Within DFT (r2SCAN), Y3Rh2Sn3 (P-62m, #189) is found to have an absorption of a small sphere in water (400 to 700 nm) of 18 μm²/μm³ and an absorption of a small sphere in water (700 to 1350 nm) of 4.9 μm²/μm³.
Within DFT (r2SCAN), MgPdCu4 (F-43m, #216) is found to have an absorption of a small sphere in water (400 to 700 nm) of 18 μm²/μm³ and an absorption of a small sphere in water (700 to 1350 nm) of 4.4 μm²/μm³.
TaGaAl2 (I4/mmm, #139) was studied in DFT (r2SCAN), where its absorption of a small sphere in water (400 to 700 nm) equals 5.3 μm²/μm³ and its absorption of a small sphere in water (700 to 1350 nm) equals 2.0 μm²/μm³.
Y2PtS (R-3m, #166) was studied in DFT (r2SCAN), where its absorption of a small sphere in water (400 to 700 nm) equals 21 μm²/μm³ and its absorption of a small sphere in water (700 to 1350 nm) equals 13 μm²/μm³.
Within DFT (r2SCAN), Rh4AgIn5 (P4/mmm) is found to have an absorption of a small sphere in water (400 to 700 nm) of 21 μm²/μm³ and an absorption of a small sphere in water (700 to 1350 nm) of 6.2 μm²/μm³.
Mg12RhZn6 (R-3, #148) was studied in DFT (r2SCAN), where its absorption of a small sphere in water (400 to 700 nm) equals 9.2 μm²/μm³ and its absorption of a small sphere in water (700 to 1350 nm) equals 2.4 μm²/μm³.
Cu2MnSbO4 (P-3m1, #164) was studied in r2SCAN+U, where its absorption of a small sphere in water (400 to 700 nm) equals 9.7 μm²/μm³ and its absorption of a small sphere in water (700 to 1350 nm) equals 5.7 μm²/μm³.
Within DFT (r2SCAN), YRhGe (Cmcm) is found to have an absorption of a small sphere in water (400 to 700 nm) of 16 μm²/μm³ and an absorption of a small sphere in water (700 to 1350 nm) of 4.5 μm²/μm³.
Within DFT (r2SCAN), Mg2Rh5GaB2 (P4/mbm) is found to have an absorption of a small sphere in water (400 to 700 nm) of 18 μm²/μm³ and an absorption of a small sphere in water (700 to 1350 nm) of 7.3 μm²/μm³.
Within DFT (r2SCAN), ScVFe4 (F-43m, #216) is found to have an absorption of a small sphere in water (400 to 700 nm) of 15 μm²/μm³ and an absorption of a small sphere in water (700 to 1350 nm) of 3.4 μm²/μm³.
YGaGe (P3m1, #156) was studied in DFT (r2SCAN), where its absorption of a small sphere in water (400 to 700 nm) equals 12 μm²/μm³ and its absorption of a small sphere in water (700 to 1350 nm) equals 5.3 μm²/μm³.
Zr5Ru4Cu (P4/mmm, #123) was studied in DFT (r2SCAN), where its absorption of a small sphere in water (400 to 700 nm) equals 12 μm²/μm³ and its absorption of a small sphere in water (700 to 1350 nm) equals 4.6 μm²/μm³.
Within DFT (r2SCAN), La2Rh2Al (Immm, #71) is found to have an absorption of a small sphere in water (400 to 700 nm) of 14 μm²/μm³ and an absorption of a small sphere in water (700 to 1350 nm) of 5.9 μm²/μm³.
Within DFT (r2SCAN), Ti4Nb4Zn (I4/mmm, #139) is found to have an absorption of a small sphere in water (400 to 700 nm) of 13 μm²/μm³ and an absorption of a small sphere in water (700 to 1350 nm) of 3.6 μm²/μm³.
Within DFT (r2SCAN), Sr2MgCu4Ge3 (P-4m2, #115) is found to have an absorption of a small sphere in water (400 to 700 nm) of 24 μm²/μm³ and an absorption of a small sphere in water (700 to 1350 nm) of 6.9 μm²/μm³.
Within DFT (r2SCAN), TiMnRuGe (I-4m2, #119) is found to have an absorption of a small sphere in water (400 to 700 nm) of 9.3 μm²/μm³ and an absorption of a small sphere in water (700 to 1350 nm) of 4.0 μm²/μm³.
RhPtGe2 (P21/m, #11) was studied in DFT (r2SCAN), where its absorption of a small sphere in water (400 to 700 nm) equals 10 μm²/μm³ and its absorption of a small sphere in water (700 to 1350 nm) equals 3.3 μm²/μm³.
Within DFT (r2SCAN), Pd12CuAl3 (P4/mmm, #123) is found to have an absorption of a small sphere in water (400 to 700 nm) of 16 μm²/μm³ and an absorption of a small sphere in water (700 to 1350 nm) of 4.7 μm²/μm³.
BaSrNiO4 (I4mm, #107) was studied in r2SCAN+U, where its absorption of a small sphere in water (400 to 700 nm) equals 22 μm²/μm³ and its absorption of a small sphere in water (700 to 1350 nm) equals 16 μm²/μm³.
Within DFT (r2SCAN), La2CuAu3Si4 (P-4m2) is found to have an absorption of a small sphere in water (400 to 700 nm) of 14 μm²/μm³ and an absorption of a small sphere in water (700 to 1350 nm) of 7.0 μm²/μm³.
Nb6Al7 (R-3m) was studied in DFT (r2SCAN), where its absorption of a small sphere in water (400 to 700 nm) equals 13 μm²/μm³ and its absorption of a small sphere in water (700 to 1350 nm) equals 4.3 μm²/μm³.
Within r2SCAN+rVV10, Sb3O2S2 (C2/m, #12) is found to have an absorption of a small sphere in water (400 to 700 nm) of 6.6 μm²/μm³ and an absorption of a small sphere in water (700 to 1350 nm) of 6.2 μm²/μm³.
Within DFT (r2SCAN), TiTaNbRh (F-43m, #216) is found to have an absorption of a small sphere in water (400 to 700 nm) of 10 μm²/μm³ and an absorption of a small sphere in water (700 to 1350 nm) of 2.9 μm²/μm³.
Within DFT (r2SCAN), ErRh2Ge2 (I4/mmm, #139) is found to have an absorption of a small sphere in water (400 to 700 nm) of 20 μm²/μm³ and an absorption of a small sphere in water (700 to 1350 nm) of 5.3 μm²/μm³.
Within DFT (r2SCAN), Li2Nd2Si3 (Cmcm, #63) is found to have an absorption of a small sphere in water (400 to 700 nm) of 14 μm²/μm³ and an absorption of a small sphere in water (700 to 1350 nm) of 5.3 μm²/μm³.
Hf2Pt3 (I4/mmm, #139) was studied in DFT (r2SCAN), where its absorption of a small sphere in water (400 to 700 nm) equals 11 μm²/μm³ and its absorption of a small sphere in water (700 to 1350 nm) equals 9.6 μm²/μm³.
KAgSbSe3 (P21/m, #11) was studied in r2SCAN+rVV10, where its absorption of a small sphere in water (400 to 700 nm) equals 4.7 μm²/μm³ and its absorption of a small sphere in water (700 to 1350 nm) equals 7.9 μm²/μm³.
La4Pd3Cu (Pmm2, #25) was studied in DFT (r2SCAN), where its absorption of a small sphere in water (400 to 700 nm) equals 20 μm²/μm³ and its absorption of a small sphere in water (700 to 1350 nm) equals 7.6 μm²/μm³.
Within DFT (r2SCAN), Ba2AgAl3Sn4 (P-4m2, #115) is found to have an absorption of a small sphere in water (400 to 700 nm) of 12 μm²/μm³ and an absorption of a small sphere in water (700 to 1350 nm) of 5.3 μm²/μm³.
Pd9BiSb2 (P4/mmm, #123) was studied in DFT (r2SCAN), where its absorption of a small sphere in water (400 to 700 nm) equals 14 μm²/μm³ and its absorption of a small sphere in water (700 to 1350 nm) equals 4.4 μm²/μm³.
Within DFT (r2SCAN), ZrCu2P2 (P-3m1) is found to have an absorption of a small sphere in water (400 to 700 nm) of 11 μm²/μm³ and an absorption of a small sphere in water (700 to 1350 nm) of 5.5 μm²/μm³.
Sc2Ru3Sn (Cmmm) was studied in DFT (r2SCAN), where its absorption of a small sphere in water (400 to 700 nm) equals 11 μm²/μm³ and its absorption of a small sphere in water (700 to 1350 nm) equals 8.9 μm²/μm³.